Simulation summary

Crystal & Space group & System & Method & Remark & Result \\
\hline
Sc2Cr3Ge4 (scandium chromium germanide) & No. 14 & - & r2SCAN & - & field gradient Vzz (Sc) -0.91 ×10²¹ V/m²; field gradient's asymmetry (Sc) 0.88; quadrupole coupling size (Sc) 4.81 MHz; highest NQR line (Sc) 0.946 MHz \\
Zr3W intermetallic & No. 71 & - & SevenNet-0 (machine-learned potential) & - & volume 21.2 Å³ per atom \\
AsLiSe2 & No. 9 & - & r2SCAN & - & largest shear thickness coupling k2 4.2 %; largest clamped film e31f 0.28 C/m²; largest harvesting figure 0.51 GPa \\
La2Ag3In4Al intermetallic & No. 115 & - & r2SCAN & - & quadrupole coupling size (Al) 4.80 MHz; highest NQR line (Al) 1.44 MHz \\
ZrFe2P2 & I4/mmm & - & r2SCAN & - & bulk modulus 203 GPa \\
CuMnCl6 (copper manganese chloride) & No. 12 & - & r2SCAN+U+rVV10 & - & calculated band gap 0.71 eV \\
LiInSiO4 & Pnma & electrons & r2SCAN + spin-orbit coupling & - & highest power factor over relaxation time (300 K) 2.7 ×10¹⁰ W/(m K² s); highest power factor over relaxation time (600 K) 7.5 ×10¹⁰ W/(m K² s); highest power factor over relaxation time (900 K) 14 ×10¹⁰ W/(m K² s) \\
Ag9O2F14 & P1 & - & r2SCAN+rVV10 & - & cohesive energy 3.01 eV/atom; density 6.16 g/cm³ \\
Li2CdSiTe4 & I-42m & - & PBEsol & doubtful & mean electronic relative permittivity 7.488; long-wavelength refractive index (mean over directions) 2.736 \\
Ca2VWO6 (calcium vanadium tungsten oxide) & No. 12 & - & r2SCAN+U & - & distance to the next valence band of its spin 0.01 eV \\
Ag3Al5S9 (silver aluminum sulfide) & No. 5 & (13-1) surface & r2SCAN+rVV10 & - & surface energy 0.66 J/m² \\
Sc5MgIr4 & P4/mmm & - & r2SCAN & - & interband ε2 (3 eV) 7.9; interband ε2 (5 eV) 18 \\
CsBS3O11 & P21/c & - & r2SCAN & - & formation energy -1.65 eV per atom \\
CsGdS2 (cesium gadolinium sulfide) & No. 166 & - & r2SCAN+rVV10 shifted to the HSE06 gap & - & onset of direct absorption at 1 per μm 3.50 eV; calculated onset above band gap 0.46 eV; onset of direct absorption at 10 per μm 3.65 eV; direct absorption at 589 nm 0.00 per μm; efficiency of an ideal solar cell 0.5 μm thick by direct absorption 1.6 % \\
rutile germanium dioxide & - & defect pair of a germanium vacancy and interstitial hydrogen & HSE06 & v_Ge–H_i can rearrange into a lower defect; v_Ge can rearrange into a lower defect & binding energy (positive if they attract) (Fermi level at mid-gap) 3.30 eV \\
BaRhO2 (barium rhodium oxide) & No. 63 & - & r2SCAN & - & volume 16.9 Å³ per atom \\
NaAg2TcF8 (sodium silver technetium fluoride) & No. 10 & - & r2SCAN+rVV10 shifted to the HSE06 gap & - & refractive index at long wavelengths 2.46; electronic permittivity 6.04; refractive index at 589 nm 1.19; birefringence at long wavelengths 1.752; birefringence at 589 nm 1.007; onset of direct absorption at 1 per μm 0.89 eV \\
SrMg2ZnGa & I4mm & - & MS2 & - & volume 24.0 Å³ per atom \\
cubic Ag(110)/cubic Gd2Ti2O7(110) interface & - & - & r2SCAN+rVV10 & - & shortest distance across 2.32 Å; interface dipole 0.841 eV \\
Cs2Re2S5 (cesium rhenium sulfide) & No. 167 & - & r2SCAN+rVV10 & - & electron mass (in the ab plane) 3.1 m_e; electron mass (along c) 2.4 m_e \\
monolayer arsenene on W(110) & - & - & r2SCAN+rVV10 with HSE06 band edges & the sheet didn't stay whole; this method failed a lab check: a barrier's change between two contacts, against spectra & electron barrier 1.096 eV; hole barrier 1.009 eV \\
WTiO4 (tungsten titanium oxide) & No. 4 & neutral titanium vacancy, 24 atoms/cell & PBEsol & - & density of states within about 0.4 eV of the Fermi level 0.417 states/eV per atom \\
cubic YMg(100)/cubic LiBr(100) interface & - & - & r2SCAN+rVV10 & this method failed a lab check: work of separation & work of separation 0.89 J/m² \\
PbAg2GeO4 & I222 & at 12 GPa & r2SCAN & - & longest distance from Ag to its first shell of neighbours 2.252 Å; change in volume -9.775 % \\
copper germanium sulfide & No. 44 & - & r2SCAN & without LO-TO splitting & highest zone-center phonon 397 cm⁻¹ \\
La2ZnSb4 (lanthanum zinc antimonide) & No. 115 & - & r2SCAN+rVV10 & - & quadrupole coupling size (Zn) 3.29 MHz; highest NQR line (Zn) 0.987 MHz \\
Mg2Ag2Al & Immm & - & r2SCAN & - & colour CIELAB (L*) 83; colour CIELAB (a*) 0.00; colour CIELAB (b*) -8; colour CIELAB (C*) 8 \\
ZrIrxMn1−xGe (x = 0.5) & No. 62 & substitutionally disordered alloy & r2SCAN & - & volume 16.9 Å³ per atom \\
BaRaPb2F8 (barium radium lead fluoride) & No. 123 & - & SCAN & - & calculated band gap 4.31 eV \\
V2CGa & P63/mmc & - & SevenNet-l3i5 (machine-learned potential) & - & formation energy -0.55 eV per atom \\
LiPbCl3 (lithium lead chloride) & No. 6 & - & r2SCAN & - & lowest optical phonon at the zone centre (negative if imaginary) 58.02 cm⁻¹; mean electronic relative permittivity 3.093; long-wavelength refractive index (mean over directions) 1.759 \\
interface between crystalline NbPt and a-Al2O3, with 2 interfacial O atoms per nm² & - & - & r2SCAN & a learned potential made the glass & work function of the parted electrode 4.817 eV; unrelaxed work of separation 2.675 J/m² \\